DFT results

| Formula | Symmetry | System | lab value | Functional | Remark | Result |
|---|---|---|---|---|---|---|
| Mg3Ca4 | No. 148 | - | - | DFT (r2SCAN) | - | formation energy per atom -0.05 eV/atom |
| chalcopyrite AlGaAs2 | - | - | - | r2SCAN+SOC | - | undoped electrical conductivity over relaxation time along the a axis at 900 K 0.00035 ×10¹⁸ per Ω m s; σ_c/τ (undoped, 900 K) 0.00034 ×10¹⁸ per Ω m s |
| rock-salt calcium sulfide | - | F_S | - | r2SCAN with HSE06 band edges | - | (0/+1) defect level above the top of the valence band 3.37 eV; (0/+1) defect level below the bottom of the conduction band 0.05 eV |
| zirconium tetrafluoride (ZrF4) | No. 84 | - | - | DFT (r2SCAN) | - | calculated bandgap 5.83 eV |
| YSi3N5 | P212121 | S on N's site, site 4a at 0.18 0.7 0.7 | - | r2SCAN with HSE06 band edges | - | (-1/+1) defect level above the top of the valence band 4.00 eV; (-1/+1) defect level below the bottom of the conduction band 1.15 eV |
| VNa3K3Cl8 | No. 166 | - | - | hybrid DFT (HSE06) | - | size of the largest magnetic moment inside any vanadium atomic sphere 2.54 μ_B |
| C24H32Lu2O22 | No. 2 | - | - | r2SCAN+rVV10 | - | hull distance 105 meV/atom; E_coh per atom 5.02 eV/atom; mass density 2.29 g cm⁻³ |
| RuLaCa2Ba | No. 123 | - | - | DFT (r2SCAN) | - | principal EFG component V_zz at the Ba site -2.31 ×10²¹ V/m²; EFG asymmetry parameter η at the Ba site 0.00; magnitude of the Ba quadrupole coupling constant 13.2 MHz; highest pure quadrupole resonance frequency of barium 6.60 MHz; principal EFG component V_zz at the Ca site -4.94 ×10²¹ V/m²; EFG asymmetry parameter η at the Ca site 0.11 |
| Ga2Ir2MgLa | No. 164 | - | - | DFT (r2SCAN) | - | 4s-projected electron count per Ga site in the occupied bands 1.3; centroid of the occupied Ga 4s PDOS (E_F = 0) -7.10 eV; 4p-projected electron count per Ga site in the occupied bands 2.3; centroid of the occupied Ga 4p PDOS (E_F = 0) -3.42 eV |
| SrCu2SbAs | P4/nmm | - | - | DFT (r2SCAN) | - | g(E_F) 0.35 per eV per atom |
| MgGeAs2(001) on top of InAs(100) | - | - | - | hybrid DFT (HSE06) | not checked against measurements | valence band step from InAs to MgGeAs2 -0.20 eV; conduction band step from InAs to MgGeAs2 1.04 eV |
| buetschliite (K2CaC2O6) | - | at 300 K | - | DFT (r2SCAN) | - | median phonon group velocity (heat-carrying modes) 2.5 km/s |
| BiZnBaH | No. 156 | - | - | DFT-PBEsol | - | electron effective mass m* 0.04 m₀ |
| HgCd4Te5 | R3m | - | - | AMSET without the carriers' screening of phonons (r2SCAN's bands fitted to HSE06's, with spin-orbit coupling) | - | hole mobility at 600 K (AMSET) 24 cm²/Vs; p-type PF_max (AMSET, 600 K) 5.5 μW/(cm K²); Seebeck coefficient calculated with AMSET at 600 K and a hole concentration of 10¹⁹ cm⁻³ 321 μV K⁻¹; ZT_max (p-type, T = 600 K, κ_ph assumed) 0.28; AMSET-calculated p-type mobility at 600 K along the axis with the second-highest mobility 31 cm²/Vs; hole POP scattering rate at 600 K (undoped crystal) 124.1 per ps |
| LaNiPtSn2 | P4/nmm | - | - | DFT (r2SCAN) | - | colour parameter L* 75; color coordinate a* 4; b* coordinate in CIELAB colour space 11; CIE 1976 a,b chroma 11 |
| RhKTe2 | No. 164 | - | - | r2SCAN+rVV10 | - | electron effective mass m* 0.31 m₀ |
| TlPr | No. 221 | - | - | DFT (r2SCAN) | - | g(E_F) 0.61 per eV per atom |
| copper oxyselenite (Cu2O(SeO3)) | No. 198 | - | ordered moment = 0.61 μB (for Cu, total ordered moment per Cu, two-sublattice ferrimagnetic model, neutron powder diffraction) | hybrid DFT (HSE06) | - | size of the largest magnetic moment inside any copper atomic sphere 0.74 μ_B; size of the largest magnetic moment inside any oxygen atomic sphere 0.13 μ_B |
| CsSi3As3 | No. 55 | - | - | r2SCAN+rVV10 | - | electron effective mass m* 0.39 m₀ |
| Zn5Ag7Ba | No. 44 | - | - | DFT (r2SCAN) | - | principal EFG component V_zz at the Ba site 3.42 ×10²¹ V/m²; EFG asymmetry parameter η at the Ba site 0.15; magnitude of the Ba quadrupole coupling constant 19.5 MHz; highest pure quadrupole resonance frequency of barium 9.80 MHz |
| ZnNiCaSr | No. 160 | - | - | r2SCAN+rVV10 | - | colour parameter L* 82; color coordinate a* -4; b* coordinate in CIELAB colour space 7; CIE 1976 a,b chroma 8 |
| TcPb2Br8 | No. 12 | - | - | r2SCAN+rVV10 shifted to the HSE06 gap | - | static refractive index n(0) 2.30; ion-clamped dielectric constant 5.27; index of refraction n for 589 nm light 2.76; birefringence Δn at long wavelengths 0.211; birefringence at a wavelength of 589 nm 0.800; threshold energy for direct absorption of 1 per micrometer 2.24 eV |
| Ni3CaB2 | No. 191 | - | - | DFT (r2SCAN) | - | small-sphere absorption in water over the 400–700 nm range 23 μm²/μm³; small-sphere absorption in water over the 700–1350 nm range 5.1 μm²/μm³ |
| C8H12N12 | P21/c | - | - | r2SCAN+rVV10 | - | 46 component of the elastic stiffness tensor in Voigt notation -5.6 GPa |